## Tl₃La₂TmS₆ (thallium lanthanum thulium sulfide) (C2/m)
r2SCAN+rVV10 results
remark: 4f levels left out
energy above the hull (EAH): 19 meV per atom
crystallographic density Dx: 6.30 g/cc
ΔEf with SOC: -1.695 eV atom⁻¹

## K₂SCl₄ (I4/mmm)
DFT (r2SCAN) results
wavenumber of the lowest-lying optical phonon at the Brillouin zone centre (negative if imaginary): 52.37 cm-1

## theta-Al2O3 (C2/m), Al vacancy
hybrid DFT (HSE06) results
remark: the host may rearrange around v_Al(+1)
(+/0) donor level above the valence band: 0.86 eV
(+/0) donor level below the conduction band: 5.71 eV

## RbLi₂SbS₄ (I4̄2m)
r2SCAN+rVV10 results
mean Bader effective charge QB of Rb: 0.80 e
mean Bader effective charge QB of Li: 0.90 e
mean Bader effective charge QB of Sb: 1.68 e
mean Bader effective charge QB of S: -1.07 e

## RbCdCl₃ (rubidium cadmium chloride) (Pnma), Cdᵢ defect, growth conditions giving the lowest defect formation energy
r2SCAN+rVV10 with HSE06 band edges results
remark: further charges may be stable
E_form (EF at midgap): 0.83 eV

## monoclinic ZnP₂, spin-restricted
DFT (r2SCAN) results
crystallographic density Dx: 3.60 g/cc
cohesive energy: 3.08 eV atom⁻¹
measured: ZnP2 (β, monoclinic, P21/c): density 3.55 g/cm³

## LaGa3 (P63/mmc)
DFT (r2SCAN) results
CIELAB lightness L*: 84
CIELAB a*: 3
CIE b*: 4
metric chroma C*ab: 5

## 4H-SnSe2 (P63mc)
r2SCAN and r2SCAN+rVV10 results
remark: signs depend on the cell's orientation
clamped-ion electro-optic coefficient r51: 2.52 pm/V
clamped-ion electro-optic coefficient r13: 1.93 pm/V
clamped-ion electro-optic coefficient r33: 0.98 pm/V

## ZnBiI (zinc bismuth iodide) (Cmcm)
BEEF-vdW results
wavenumber of the lowest-lying optical phonon at the Brillouin zone centre (negative if imaginary): 31.33 cm-1

## In₄S₃ (indium sulfide) (Pnnm), p-type carriers
r2SCAN with spin–orbit coupling results
remark: The undoped crystal's own electrons and holes change the coefficient by 10 μV/K or more up to 10¹⁸ per cm³ at 900 K, and the second set's often at heavier doping and lower temperature too. Those values hang on the gap, and on giving electrons and holes the same relaxation time. r2SCAN usually makes a gap too narrow. HSE06 gives these bands a gap of 1.03 eV
max. power factor/τ (T = 300 K): 4.5 ×10¹⁰ W/(m K² s)
max. power factor/τ (T = 600 K): 12 ×10¹⁰ W/(m K² s)
max. power factor/τ (T = 900 K): 18 ×10¹⁰ W/(m K² s)

## SrCuZn₂F₈ (strontium copper zinc fluoride) (Cmmm)
hybrid DFT (HSE06) results
maximum absolute local magnetic moment on Cu (atomic-sphere integration): 0.84 μB

## Ca₂AgZn₄Ge₃ (calcium silver zinc germanide) (P4̄m2)
DFT (r2SCAN) results
electron occupation of the 4d subshell per silver atom: 9.8
mean energy of the filled silver 4d states measured from the Fermi level: -5.24 eV
electron occupation of the 3d subshell per zinc atom: 10
mean energy of the filled zinc 3d states measured from the Fermi level: -7.78 eV
electron occupation of the 4s subshell per germanium atom: 1.7
mean energy of the filled germanium 4s states measured from the Fermi level: -8.85 eV